Simulation summary

Calculations on tetragonal Bi in No. 129 with optB88-vdW yield a unit cell volume of 69.96 Å³ and a number of atoms in the cell of 2.
Calculations on rhombohedral Y5PdTe4 in No. 166 with r²SCAN yield a unit cell volume (hexagonal axes, Z = 3) of 857.7 Å³ and a volume per atom of 28.59 Å³.
With rev-vdW-DF2, we obtain for rhombohedral SbSeI in No. 166 a unit-cell volume (hexagonal axes, 18 atoms) of 598.9 Å³.
With GGA-PBE, we obtain for monoclinic In4Ga2P5As in No. 6 a unit-cell volume of 299.4 Å³ and a number of formula units Z of 1.
Calculations on monoclinic Li2HgAl2S5 in No. 8 with r²SCAN yield a unit cell volume (40 atoms) of 839.6 Å³.
Calculations on In5NAs4 in Imm2 with GFN1-xTB (tight binding) yield a conventional cell volume (Z = 2) of 497.9 Å³.
With r²SCAN, we obtain for tetragonal MnGaSi in No. 129 a unit-cell volume (6 atoms) of 84.30 Å³.
Calculations on inverse spinel Cd2SnO4 in No. 74 with SevenNet-l3i5 (machine-learned potential) yield a conventional cell volume (28 atoms) of 410.6 Å³.
With mBEEF, we obtain for tetragonal AuAg4Zn4 in No. 139 a conventional cell volume (18 atoms) of 284.4 Å³.
Calculations on gamma-GeTe in Pnma with r²SCAN+rVV10 yield a volume of the unit cell (Z = 4) of 213.8 Å³.
With MACE-MPA-0 (machine-learned potential), we obtain for rock salt ScAs in No. 225 a cell volume V (8 atoms) of 165.6 Å³.
With r²SCAN, we obtain for tetragonal Ca2Pt5P2 in No. 123 a cell volume (9 atoms) of 149.4 Å³.
With r²SCAN, we obtain for rhombohedral Cs3Fe2Br9 in No. 167 a unit cell volume (hexagonal axes) of 2857 Å³, a number of formula units Z of 6 and a volume per atom of 34.01 Å³.
Calculations on tetragonal ZrAg5 in No. 123 with GGA-PBEsol yield a unit cell volume (6 atoms) of 104.4 Å³ and a volume per atom of 17.40 Å³.
Calculations on tetragonal Sr4As2O in No. 139 with GGA-PBE yield a cell volume V (Z = 2) of 390.3 Å³.
With r²SCAN, we obtain for BaLa2MnS5 in I4/mcm a unit-cell volume (Z = 4) of 888.8 Å³ and a volume per atom of 24.69 Å³.
Calculations on orthorhombic SnGe3O8 in No. 71 with GGA-PBE yield a unit cell volume of 251.6 Å³, a number of formula units Z of 2 and a volume per atom of 10.48 Å³.
Calculations on tetragonal TaW in No. 129 with DFT-LDA yield a volume of the unit cell of 64.62 Å³, a number of atoms in the cell of 4 and a volume per atom of 16.16 Å³.
Calculations on triclinic C15H14N4O6 in No. 2 with r²SCAN+rVV10 yield a conventional cell volume of 714.5 Å³ and a number of atoms in the cell of 78.
With r²SCAN+rVV10, we obtain for BaPd2Bi in Pmmn a conventional cell volume of 210.1 Å³ and a number of formula units Z of 2.
With PET-MAD-S 1.6 (machine-learned potential), we obtain for LiBiPb2O6 in R3 a cell volume V (hexagonal axes, Z = 3) of 419.0 Å³.
Calculations on Sr2Ag in I4/mcm with PET-MAD-S 1.6 (machine-learned potential) yield a unit cell volume of 454.6 Å³, a number of atoms in the cell of 12 and a volume per atom of 37.88 Å³.
Calculations on Rb2Pd3Se4 in Fddd with GGA-PBEsol yield a unit cell volume (72 atoms) of 1895 Å³ and a volume per atom of 26.31 Å³.
With r²SCAN, we obtain for Ca2Zn4InAl3 in P-4m2 a cell volume V of 200.7 Å³, a number of atoms in the cell of 10 and a volume per atom of 20.07 Å³.
With GGA-PBEsol, we obtain for Sr4Au4Bi3Sb in P-43m a volume of the conventional unit cell of 346.3 Å³, a number of atoms in the cell of 12 and a volume per atom of 28.86 Å³.
Calculations on hexagonal Ni2Ge in No. 194 with MACE-MPA-0 (machine-learned potential) yield a conventional cell volume of 71.24 Å³ and a number of formula units Z of 2.
With GGA-PBEsol, we obtain for Ru2GeO in R3m a unit cell volume (hexagonal axes, 12 atoms) of 156.5 Å³.
Calculations on Ag4Au2Ga3Al3O12 in C2/m with HSE yield a unit cell volume of 554.4 Å³ and a number of atoms in the cell of 48.
With r²SCAN+rVV10, we obtain for Ca2Mo2NO5 in P4/mmm a volume of the unit cell of 119.8 Å³ and a number of atoms in the cell of 10.
With HSE, we obtain for tetragonal ScSeF in No. 129 a unit cell volume of 90.66 Å³, a number of atoms in the cell of 6 and a volume per atom of 15.11 Å³.
Calculations on orthorhombic Ta2O5 in No. 65 with vdW-DF yield a conventional cell volume of 201.3 Å³ and a number of formula units Z of 2.
With r²SCAN, we obtain for tetragonal ScZrPt in No. 129 a cell volume of 134.3 Å³, a number of atoms in the cell of 6 and a volume per atom of 22.38 Å³.